DFT results

Task: estimate the r2SCAN result for intermetallic TaVRh2 (P4/mmm).
Answer: size of the spin moment per vanadium atom with spin-orbit interaction included 1.59 Bohr magnetons

Q: What does r2SCAN give for Cs2NiPu3O12 (cesium nickel plutonium oxide) (R-3m)?
A: The size of the spin moment per nickel atom with spin-orbit interaction included is 1.52 Bohr magnetons and the total m_s (with SOC) is 5.82 μB per formula unit.

Q: What does r²SCAN+U give for Y2CrSbO7 (Imma)?
A: The size of the spin moment per chromium atom with spin-orbit interaction included is 2.48 Bohr magnetons and the total m_s (with SOC) is 3.00 μB per formula unit.

Task: estimate the r2SCAN result for intermetallic Am4Pd3Au (Pmm2).
Answer: size of the spin moment per americium atom with spin-orbit interaction included 6.20 Bohr magnetons and total m_s (with SOC) 27.21 μB per formula unit

Task: estimate the r²SCAN+rVV10 result for MnTa2Se2S4 (Cc).
Answer: size of the spin moment per manganese atom with spin-orbit interaction included 2.98 Bohr magnetons and size of the spin moment per tantalum atom with spin-orbit interaction included 0.27 Bohr magnetons

Task: estimate the r2SCAN result for NaPuS2 (R-3m).
Answer: size of the spin moment per plutonium atom with spin-orbit interaction included 4.56 Bohr magnetons and total m_s (with SOC) 4.85 μB per formula unit

Q: What does r2SCAN give for La2YbNbO6 (lanthanum ytterbium niobium oxide) (P2_1/c)?
A: The size of the spin moment per niobium atom with spin-orbit interaction included is 0.49 Bohr magnetons and the total m_s (with SOC) is 1.06 μB per formula unit.

Task: estimate the r2SCAN result for Li2TiOsO6 (lithium titanium osmium oxide) (R3).
Answer: size of the spin moment per osmium atom with spin-orbit interaction included 0.69 Bohr magnetons

Task: estimate the r2SCAN result for Ni3Pt12Cu (P4/mmm).
Answer: size of the spin moment per nickel atom with spin-orbit interaction included 1.03 Bohr magnetons

Q: What does r2SCAN give for Na2PaTiS4 (P2/m)?
A: The size of the spin moment per protactinium atom with spin-orbit interaction included is 0.84 Bohr magnetons and the size of the spin moment per titanium atom with spin-orbit interaction included is 1.27 Bohr magnetons.

Task: estimate the r²SCAN+rVV10 result for Rb3Bi3US8 (R-3m).
Answer: size of the spin moment per uranium atom with spin-orbit interaction included 1.78 Bohr magnetons

Task: estimate the r2SCAN result for SrMnAuP (strontium manganese gold phosphide) (P4/nmm).
Answer: size of the spin moment per manganese atom with spin-orbit interaction included 3.60 Bohr magnetons

Q: What does r2SCAN give for AgPt3O6 (silver platinum oxide) (Cmmm)?
A: The size of the spin moment per silver atom with spin-orbit interaction included is 0.23 Bohr magnetons and the total m_s (with SOC) is 0.60 μB per formula unit.

Task: estimate the r²SCAN+U result for NaBi2MnO6 (R3).
Answer: size of the spin moment per manganese atom with spin-orbit interaction included 2.58 Bohr magnetons and total m_s (with SOC) 1.99 μB per formula unit

Task: estimate the r²SCAN+U result for Ba2CuAmO6 (barium copper americium oxide) (I4/m).
Answer: size of the spin moment per copper atom with spin-orbit interaction included 0.63 Bohr magnetons and size of the spin moment per americium atom with spin-orbit interaction included 3.07 Bohr magnetons

Task: estimate the r2SCAN result for Ti2InSb3 (titanium indium antimonide) (P-4m2).
Answer: size of the spin moment per titanium atom with spin-orbit interaction included 0.37 Bohr magnetons

Q: What does r²SCAN+rVV10 give for Rb3LiNp2Se6 (C2/m)?
A: The size of the spin moment per neptunium atom with spin-orbit interaction included is 2.88 Bohr magnetons.

Q: What does r2SCAN give for intermetallic NbVPt2 (Cmmm)?
A: The size of the spin moment per vanadium atom with spin-orbit interaction included is 1.54 Bohr magnetons.

Task: estimate the r²SCAN+rVV10 result for CeAm2Po3 (Immm).
Answer: size of the spin moment per cerium atom with spin-orbit interaction included 1.24 Bohr magnetons and size of the spin moment per americium atom with spin-orbit interaction included 6.51 Bohr magnetons

Task: estimate the r2SCAN result for ScMn6Sn4Ge2 (scandium manganese tin germanide) (Amm2).
Answer: size of the spin moment per germanium atom with spin-orbit interaction included 0.12 Bohr magnetons

Q: What does r²SCAN+U give for Sr2LaPuO6 (strontium lanthanum plutonium oxide) (P2_1/c)?
A: The size of the spin moment per plutonium atom with spin-orbit interaction included is 2.60 Bohr magnetons.

Task: estimate the r2SCAN result for HfTi2Ta (P4/mmm).
Answer: size of the spin moment per titanium atom with spin-orbit interaction included 1.14 Bohr magnetons

Task: estimate the r²SCAN+U result for K4CaPu3O12 (potassium calcium plutonium oxide) (Im-3m).
Answer: size of the spin moment per plutonium atom with spin-orbit interaction included 1.79 Bohr magnetons and total m_s (with SOC) 5.66 μB per formula unit

Task: estimate the r²SCAN+rVV10 result for Tl2HgNpBr6 (thallium mercury neptunium bromide) (R3).
Answer: size of the spin moment per neptunium atom with spin-orbit interaction included 2.82 Bohr magnetons and total m_s (with SOC) 2.88 μB per formula unit